| compound | space group | theory | 300 K mean free path of conduction electrons [nm] |
|---|---|---|---|
| hexagonal HoRu3B2 | P6/mmm, hexagonal | phonons alone in PBEsol, at 300 K | 3.5 |